{"compound": "trigonal NaCaScF6", "space_group": "P-3", "method": "DFT (r2SCAN)", "unit cell volume [Å³]": 200.3, "number of atoms in the cell": 18}
{"compound": "orthorhombic Cs2PtCr2S4", "space_group": "Fmmm", "method": "DFT-PBE", "unit cell volume (Z = 4) [Å³]": 1011}
{"compound": "LiNpO3", "space_group": "Cmcm", "method": "DFT (r2SCAN)", "unit cell volume (20 atoms) [Å³]": 235.4}
{"compound": "rhombohedral Cu5As2", "space_group": "R-3m", "method": "DFT (r2SCAN)", "unit cell volume (hexagonal axes) [Å³]": 327.8, "number of formula units Z": 3}
{"compound": "hexagonal copper(I) thiocyanate (CuSCN)", "space_group": "P63mc", "method": "hybrid DFT (HSE06)", "unit cell volume (Z = 2) [Å³]": 143.6}
{"compound": "SrAg4CdO4", "space_group": "C2", "method": "MACE-MPA-0 (machine-learned potential)", "unit cell volume [Å³]": 383.7, "number of formula units Z": 2}
{"compound": "tetragonal Co8Sn", "space_group": "I4/mmm", "method": "MACE-MPA-0 (machine-learned potential)", "unit cell volume (Z = 2) [Å³]": 214.8}
{"compound": "monoclinic PaUO5", "space_group": "C2/c", "method": "DFT (r2SCAN)", "unit cell volume [Å³]": 453.3, "number of atoms in the cell": 28, "volume per atom [Å³]": 16.19}
{"compound": "rhombohedral Au2Cd3", "space_group": "R-3m", "method": "hybrid DFT (HSE06)", "unit cell volume (hexagonal axes, 15 atoms) [Å³]": 293.5, "volume per atom [Å³]": 19.57}
{"compound": "monoclinic NaBi3Se5", "space_group": "C2/m", "method": "r2SCAN+rVV10", "unit cell volume [Å³]": 1014, "number of formula units Z": 4}
{"compound": "V3AuN", "space_group": "Imma", "method": "DFT (r2SCAN)", "unit cell volume (Z = 4) [Å³]": 252.2, "volume per atom [Å³]": 12.61}
{"compound": "monoclinic CuNiP2O7", "space_group": "C2", "method": "r2SCAN+U", "unit cell volume (Z = 2) [Å³]": 234.1}
{"compound": "orthorhombic BiSbSTe2", "space_group": "Imm2", "method": "DFT-PBEsol", "unit cell volume [Å³]": 575.9, "number of atoms in the cell": 20}
{"compound": "pyrite-type NiS2", "space_group": "Pa-3", "method": "DFT-PBEsol", "unit cell volume (12 atoms) [Å³]": 168.3}
{"compound": "orthorhombic Hf2SiGe", "space_group": "Pmmm", "method": "PET-OMAD-S (machine-learned potential)", "unit cell volume [Å³]": 70.96, "number of formula units Z": 1}
{"compound": "trigonal Ni8AuInSn2", "space_group": "P3m1", "method": "vdW-DF2", "unit cell volume [Å³]": 186.4, "number of atoms in the cell": 12, "volume per atom [Å³]": 15.54}